| formula | symmetry | system | theory | remark | result |
|---|---|---|---|---|---|
| BrCl | No. 63 | n-type conduction | r2SCAN + SOC | - | maximum S²σ/τ at 300 K 21 ×10¹⁰ W/(m K² s); maximum S²σ/τ at 600 K 43 ×10¹⁰ W/(m K² s); maximum S²σ/τ at 900 K 52 ×10¹⁰ W/(m K² s) |
| layered Li2Ti3O7 | - | hole carriers | r2SCAN + SOC | The holes are so heavy that they may hop rather than move in bands, which the calculation assumes | maximum S²σ/τ at 300 K 11 ×10¹⁰ W/(m K² s); maximum S²σ/τ at 600 K 12 ×10¹⁰ W/(m K² s); maximum S²σ/τ at 900 K 13 ×10¹⁰ W/(m K² s) |
| Ag3BO3 | R-3c | electrons | HSE06 + SOC | - | maximum S²σ/τ at 300 K 3.2 ×10¹⁰ W/(m K² s); maximum S²σ/τ at 600 K 8.7 ×10¹⁰ W/(m K² s); maximum S²σ/τ at 900 K 16 ×10¹⁰ W/(m K² s) |
| RbCu2VS4 | Ama2 | electrons | r2SCAN + SOC | The undoped crystal's own electrons and holes change the coefficient by 10 μV/K or more up to 10¹⁹ per cm³ at 900 K, and the second set's often at heavier doping and lower temperature too. Those values hang on the gap, and on giving electrons and holes the same relaxation time. r2SCAN usually makes a gap too narrow; The electrons are so heavy that they may hop rather than move in bands, which the calculation assumes | maximum S²σ/τ at 300 K 10 ×10¹⁰ W/(m K² s); maximum S²σ/τ at 600 K 15 ×10¹⁰ W/(m K² s); maximum S²σ/τ at 900 K 16 ×10¹⁰ W/(m K² s) |
| α-TiNI | No. 59 | n-type conduction | r2SCAN + SOC | The undoped crystal's own electrons and holes change the coefficient by 10 μV/K or more up to 10¹⁹ per cm³ at 300 K, up to 10²⁰ at 600 K and up to 10²⁰ at 900 K, and the second set's often at heavier doping and lower temperature too. Those values, of which some even have their sign reversed, hang on the gap, and on giving electrons and holes the same relaxation time. r2SCAN usually makes a gap too narrow. HSE06 gives these bands a gap of 0.47 eV | maximum S²σ/τ at 300 K 4.3 ×10¹⁰ W/(m K² s); maximum S²σ/τ at 600 K 7.0 ×10¹⁰ W/(m K² s); maximum S²σ/τ at 900 K 8.5 ×10¹⁰ W/(m K² s) |
| RbErS2 | No. 166 | hole carriers | HSE06 | - | maximum S²σ/τ at 300 K 12 ×10¹⁰ W/(m K² s); maximum S²σ/τ at 600 K 25 ×10¹⁰ W/(m K² s); maximum S²σ/τ at 900 K 43 ×10¹⁰ W/(m K² s) |
| HfSeS | No. 156 | n-type conduction | HSE06 + SOC | - | largest ratio of power factor to scattering time at 300 K with a thermopower of at least 100 μV/K in magnitude 30 ×10¹⁰ W/(m K² s) |
| ZnSnO2 | C2/m | holes | r2SCAN + SOC | - | maximum S²σ/τ at 300 K 14 ×10¹⁰ W/(m K² s); maximum S²σ/τ at 600 K 22 ×10¹⁰ W/(m K² s); maximum S²σ/τ at 900 K 32 ×10¹⁰ W/(m K² s) |
| KAuO2 | No. 47 | hole carriers | HSE06 + SOC | - | maximum S²σ/τ at 300 K 12 ×10¹⁰ W/(m K² s); maximum S²σ/τ at 600 K 37 ×10¹⁰ W/(m K² s); maximum S²σ/τ at 900 K 55 ×10¹⁰ W/(m K² s) |
| Y2ScAlO6 | No. 14 | n-type conduction | r2SCAN + SOC | - | maximum S²σ/τ at 300 K 5.0 ×10¹⁰ W/(m K² s); maximum S²σ/τ at 600 K 11 ×10¹⁰ W/(m K² s); maximum S²σ/τ at 900 K 15 ×10¹⁰ W/(m K² s) |
| ZnInAlSe4 | No. 82 | hole carriers | HSE06 + SOC | - | maximum S²σ/τ at 300 K 11 ×10¹⁰ W/(m K² s); maximum S²σ/τ at 600 K 37 ×10¹⁰ W/(m K² s); maximum S²σ/τ at 900 K 63 ×10¹⁰ W/(m K² s) |
| BaAg2SnSeS3 | No. 1 | n-type conduction | r2SCAN + SOC | The undoped crystal's own electrons and holes change the coefficient by 10 μV/K or more up to 10¹⁸ per cm³ at 900 K, and the second set's often at heavier doping and lower temperature too. Those values hang on the gap, and on giving electrons and holes the same relaxation time. r2SCAN usually makes a gap too narrow. HSE06 gives these bands a gap of 1.21 eV | maximum S²σ/τ at 300 K 2.3 ×10¹⁰ W/(m K² s); maximum S²σ/τ at 600 K 7.1 ×10¹⁰ W/(m K² s); maximum S²σ/τ at 900 K 11 ×10¹⁰ W/(m K² s) |
| YAlC | Cmcm | holes | HSE06 + SOC | - | maximum S²σ/τ at 300 K 0.21 ×10¹⁰ W/(m K² s); maximum S²σ/τ at 600 K 0.063 ×10¹⁰ W/(m K² s); maximum S²σ/τ at 900 K 0.0046 ×10¹⁰ W/(m K² s) |
| Ga7AlAs8 | F-43m | electrons | HSE06 + SOC | - | largest ratio of power factor to scattering time at 300 K with a thermopower of at least 100 μV/K in magnitude 1.1 ×10¹⁰ W/(m K² s); largest ratio of power factor to scattering time at 600 K with a thermopower of at least 100 μV/K in magnitude 27 ×10¹⁰ W/(m K² s) |
| K3CaHP2O8 | No. 12 | hole carriers | r2SCAN + SOC | - | maximum S²σ/τ at 300 K 8.8 ×10¹⁰ W/(m K² s); maximum S²σ/τ at 600 K 18 ×10¹⁰ W/(m K² s); maximum S²σ/τ at 900 K 21 ×10¹⁰ W/(m K² s) |
| CaGa4O7 | No. 15 | n-type conduction | HSE06 + SOC | - | maximum S²σ/τ at 300 K 2.5 ×10¹⁰ W/(m K² s); maximum S²σ/τ at 600 K 7.1 ×10¹⁰ W/(m K² s); maximum S²σ/τ at 900 K 13 ×10¹⁰ W/(m K² s) |
| Ag5AuF6 | No. 12 | hole carriers | r2SCAN + SOC | The undoped crystal's own electrons and holes change the coefficient by 10 μV/K or more up to 10¹⁸ per cm³ at 600 K and up to 10²⁰ at 900 K, and the second set's often at heavier doping and lower temperature too. Those values, of which some even have their sign reversed, hang on the gap, and on giving electrons and holes the same relaxation time. r2SCAN usually makes a gap too narrow. HSE06 gives these bands a gap of 1.76 eV | maximum S²σ/τ at 300 K 16 ×10¹⁰ W/(m K² s); maximum S²σ/τ at 600 K 28 ×10¹⁰ W/(m K² s); maximum S²σ/τ at 900 K 32 ×10¹⁰ W/(m K² s) |
| BaSrCr2O8 | R-3 | electrons | HSE06 + SOC | The electrons are so heavy that they may hop rather than move in bands, which the calculation assumes | maximum S²σ/τ at 300 K 13 ×10¹⁰ W/(m K² s); maximum S²σ/τ at 600 K 12 ×10¹⁰ W/(m K² s); maximum S²σ/τ at 900 K 10 ×10¹⁰ W/(m K² s) |
| petedunnite (CaZnSi2O6) | - | n-type conduction | r2SCAN + SOC | - | maximum S²σ/τ at 300 K 2.7 ×10¹⁰ W/(m K² s); maximum S²σ/τ at 600 K 7.5 ×10¹⁰ W/(m K² s); maximum S²σ/τ at 900 K 13 ×10¹⁰ W/(m K² s) |
| LiLaP4O12 | C2/c | holes | HSE06 + SOC | The holes are so heavy that they may hop rather than move in bands, which the calculation assumes | maximum S²σ/τ at 300 K 3.6 ×10¹⁰ W/(m K² s); maximum S²σ/τ at 600 K 3.9 ×10¹⁰ W/(m K² s); maximum S²σ/τ at 900 K 3.9 ×10¹⁰ W/(m K² s) |
| MgZn2Se3 | No. 9 | n-type conduction | HSE06 + SOC | - | maximum S²σ/τ at 300 K 1.6 ×10¹⁰ W/(m K² s); maximum S²σ/τ at 600 K 4.5 ×10¹⁰ W/(m K² s); maximum S²σ/τ at 900 K 8.0 ×10¹⁰ W/(m K² s) |
| SnPO3F | No. 14 | hole carriers | HSE06 + SOC | - | largest ratio of power factor to scattering time at 300 K with a thermopower of at least 100 μV/K in magnitude 8.4 ×10¹⁰ W/(m K² s) |
| KInP2S7 | No. 5 | n-type conduction | HSE06 + SOC | - | maximum S²σ/τ at 300 K 9.1 ×10¹⁰ W/(m K² s); maximum S²σ/τ at 600 K 13 ×10¹⁰ W/(m K² s); maximum S²σ/τ at 900 K 13 ×10¹⁰ W/(m K² s) |
| Al2Si2O7 | C2/c | holes | HSE06 + SOC | - | maximum S²σ/τ at 300 K 9.7 ×10¹⁰ W/(m K² s); maximum S²σ/τ at 600 K 16 ×10¹⁰ W/(m K² s); maximum S²σ/τ at 900 K 18 ×10¹⁰ W/(m K² s) |